Simulation summary

YNi in Cmcm; DFT (r2SCAN); formation energy -0.37 eV/atom
vanadium disilicide in Fm-3m; SevenNet-l3i5 (machine-learned potential); formation energy 0.01 eV/atom [experiment: VSi2 (P6222): formation enthalpy -30 kcal/mol, or -0.434 eV/atom (298 K)]
CeCd3As3 in Cmcm; r²SCAN+rVV10; formation energy -0.63 eV/atom
SrCaNi2Al6 in Amm2; hybrid DFT (HSE06); formation energy -0.37 eV/atom
MoPd2Ir in Cmcm; hybrid DFT (HSE06); formation energy -0.09 eV/atom
ScVRu in Cmcm; DFT (r2SCAN); formation energy -0.38 eV/atom
CuPtCo2O4 in P2/m, 1 + 1 superlattice; SCAN (remark: doubtful: it includes the strain energy of another functional's geometry); formation energy -1.22 eV/atom
TiPtSi in F-43m; LAK; formation energy -1.01 eV/atom
Y2MnPt9 in P4/mmm; DFT (r2SCAN); formation energy -0.86 eV/atom
In2AlSbAs2 in P-3m1; hybrid DFT (HSE06) (remark: doubtful: it includes the strain energy of another functional's geometry); formation energy -0.10 eV/atom
Sr3Ag2Zn4 in C2/m; DFT (r2SCAN); formation energy -0.26 eV/atom
Pd6Ga2Sb in P-62m; DFT (r2SCAN); formation energy -0.54 eV/atom
CsCuGaF6 in Imma; r²SCAN+U; formation energy -2.68 eV/atom
YCu9Sn2 in P4/mbm; DFT (r2SCAN); formation energy -0.15 eV/atom
Tl4PbTe3 in I4/mcm; revPBE; formation energy -0.35 eV/atom
Nb2Co2Al in P4/mbm; DFT (r2SCAN); formation energy -0.21 eV/atom
In5Se6 in C2/m; r²SCAN+rVV10; formation energy -0.63 eV/atom
manganous oxide in Pbca; r²SCAN+U; formation energy -1.93 eV/atom [experiment: MnO (cubic, Fm-3m): formation enthalpy -385.1 kJ/mol (298 K)]
YZn2Al3 in C2/m; DFT (r2SCAN); formation energy -0.28 eV/atom
CrB-type PrGa; DFT (r2SCAN); formation energy -0.69 eV/atom
CaAg2Zn2 in I4/mmm; DFT (r2SCAN); formation energy -0.20 eV/atom
CdRuNiPb in F-43m; DFT (PBEsol); formation energy 0.32 eV/atom
La2Mn2C3 in C2/m; DFT (r2SCAN); formation energy -0.20 eV/atom
Ca2MoCu in Immm; DFT (r2SCAN); formation energy 0.00 eV/atom